| Formula | Symmetry | Case | Method | Result |
|---|---|---|---|---|
| NaVW2S6 | P63/mcm | temperature: 300 | r2SCAN+rVV10 | lattice thermal conductivity along [001] at 300 K obtained by solving the BTE with r2SCAN force constants 0.80 W m⁻¹ K⁻¹ |
| tetragonal AgCdAlTe3 | I-42d | temperature: 300 | r2SCAN+rVV10 | lattice thermal conductivity along [001] at 300 K obtained by solving the BTE with r2SCAN force constants 1.40 W m⁻¹ K⁻¹; gain in phonon thermal conductivity at 300 K on removing isotope scattering (r2SCAN with a dispersion correction) 0.35 % |
| orthorhombic CsTiNbO5 | Pnma | temperature: 300 | r2SCAN+rVV10 | lattice thermal conductivity along [001] at 300 K obtained by solving the BTE with r2SCAN force constants 1.10 W m⁻¹ K⁻¹ |